{"formula": "monoclinic AgInGa₄", "sg": "C2/m", "xc": "r²SCAN", "E above hull [meV/atom]": 100, "E_coh [eV per atom]": 2.69, "total DOS at the Fermi energy [per eV per atom]": 0.36, "unrenormalized Sommerfeld coefficient γ0 [mJ/(mol K²)]": 5.10, "crystallographic density Dx [g/cm³]": 7.11}
{"formula": "TiRh2", "sg": "Pnma", "xc": "r²SCAN", "E above hull [meV/atom]": 0.0, "E_coh [eV per atom]": 5.97, "total DOS at the Fermi energy [per eV per atom]": 0.46, "unrenormalized Sommerfeld coefficient γ0 [mJ/(mol K²)]": 3.24, "crystallographic density Dx [g/cm³]": 9.86}
{"formula": "tetragonal Sr₂MnPt₃Si₄", "sg": "P4̄m2", "xc": "r²SCAN", "E above hull [meV/atom]": 36, "E_coh [eV per atom]": 5.11, "total DOS at the Fermi energy [per eV per atom]": 0.39, "unrenormalized Sommerfeld coefficient γ0 [mJ/(mol K²)]": 9.1, "crystallographic density Dx [g/cm³]": 8.35, "formation energy with SOC [eV per atom]": -0.853}
{"formula": "CoNi2Pt6", "sg": "P-1", "xc": "r²SCAN", "E above hull [meV/atom]": 45, "E_coh [eV per atom]": 5.44, "total DOS at the Fermi energy [per eV per atom]": 0.92, "unrenormalized Sommerfeld coefficient γ0 [mJ/(mol K²)]": 19.62, "crystallographic density Dx [g/cm³]": 17.71, "formation energy with SOC [eV per atom]": -0.081}
{"formula": "tetragonal NiCoSe₂", "sg": "P4̄m2", "xc": "r2SCAN+rVV10", "E above hull [meV/atom]": 88, "E_coh [eV per atom]": 4.08, "total DOS at the Fermi energy [per eV per atom]": 0.57, "unrenormalized Sommerfeld coefficient γ0 [mJ/(mol K²)]": 5.40, "crystallographic density Dx [g/cm³]": 6.24}
{"formula": "orthorhombic VSnSb", "sg": "Fmmm", "xc": "r²SCAN", "E above hull [meV/atom]": 68, "E_coh [eV per atom]": 3.61, "total DOS at the Fermi energy [per eV per atom]": 0.34, "unrenormalized Sommerfeld coefficient γ0 [mJ/(mol K²)]": 2.37, "crystallographic density Dx [g/cm³]": 7.77, "formation energy with SOC [eV per atom]": -0.112}
{"formula": "orthorhombic PdCu₅Zn₆", "sg": "Cmmm", "xc": "r²SCAN", "E above hull [meV/atom]": 13, "E_coh [eV per atom]": 2.88, "total DOS at the Fermi energy [per eV per atom]": 0.26, "unrenormalized Sommerfeld coefficient γ0 [mJ/(mol K²)]": 7.3, "crystallographic density Dx [g/cm³]": 8.86}
{"formula": "Sr3UPu2P6", "sg": "C2/m", "xc": "r2SCAN+rVV10", "E above hull [meV/atom]": 0.0, "E_coh [eV per atom]": 4.73, "total DOS at the Fermi energy [per eV per atom]": 0.69, "unrenormalized Sommerfeld coefficient γ0 [mJ/(mol K²)]": 19.7, "crystallographic density Dx [g/cm³]": 6.31, "formation energy with SOC [eV per atom]": -1.377}
{"formula": "hexagonal LaNbGe₃", "sg": "P6₃/mmc", "xc": "r²SCAN", "E above hull [meV/atom]": 0.0, "E_coh [eV per atom]": 5.07, "total DOS at the Fermi energy [per eV per atom]": 0.52, "unrenormalized Sommerfeld coefficient γ0 [mJ/(mol K²)]": 6.10, "crystallographic density Dx [g/cm³]": 7.18}
{"formula": "rhombohedral La₂Ir₇", "sg": "R3̄m", "xc": "r²SCAN", "E above hull [meV/atom]": 20, "E_coh [eV per atom]": 6.92, "total DOS at the Fermi energy [per eV per atom]": 0.88, "unrenormalized Sommerfeld coefficient γ0 [mJ/(mol K²)]": 18.54, "crystallographic density Dx [g/cm³]": 16.39, "formation energy with SOC [eV per atom]": -0.509}
{"formula": "hexagonal NbRuB", "sg": "P6̄2m", "xc": "r²SCAN", "E above hull [meV/atom]": 51, "E_coh [eV per atom]": 6.89, "total DOS at the Fermi energy [per eV per atom]": 0.55, "unrenormalized Sommerfeld coefficient γ0 [mJ/(mol K²)]": 3.93, "crystallographic density Dx [g/cm³]": 9.26}
{"formula": "tetragonal MgCrB₄", "sg": "I4̄m2", "xc": "r²SCAN", "E above hull [meV/atom]": 56, "E_coh [eV per atom]": 5.23, "total DOS at the Fermi energy [per eV per atom]": 0.21, "unrenormalized Sommerfeld coefficient γ0 [mJ/(mol K²)]": 3.00, "crystallographic density Dx [g/cm³]": 4.01}